Computed values

Crystal, Symmetry, Method, Remark, Result
Ge3TeSe2, P3m1, rev-vdW-DF2, -, total moment μ_tot 0.00 μB per formula unit
C15 ZrFe2, Fd-3m, r²SCAN0, -, magnetic moment 4.04 μB/formula unit
hexagonal UHg₂, "P6/mmm, no. 191", DFT-LDA, other calculations of this phase find no net moment, total spin moment per formula unit 3.11 μB
triclinic Zr₇N₈, "P-1, no. 2", r2SCAN meta-GGA, -, total magnetic moment 0.00 μB per formula unit
hexagonal CaC₆, "P6/mmm, no. 191", r2SCAN meta-GGA, -, magnetic moment 0.00 μB/formula unit
tetragonal Y₂CoPt, "P4/mmm, no. 123", r²SCAN+SOC, another spin order may be lower, net moment per formula unit 0.70 μB
orthorhombic CsBr₃, "Pnma, no. 62", r2SCAN meta-GGA, -, magnetic moment per formula unit 0.00 μB
cubic In₅SnO₈, "F-43m, no. 216", r²SCAN+rVV10, -, magnetic moment 0.00 μB/formula unit